First-principles data

Compound, Space group, Method, net magnetic moment μ [μB per atom]
TlCr3O8, "C2/m, No. 12", r²SCAN+rVV10, 0.0